compound  symmetry  functional  result
InGaAsSb  Pm  PET-OMat-S (machine-learned potential)  unit cell volume 238.4 Å³; number of formula units Z 2
In₄PAs₃  #160  GGA-PBEsol  cell volume V (hexagonal axes) 660.4 Å³; number of formula units Z 3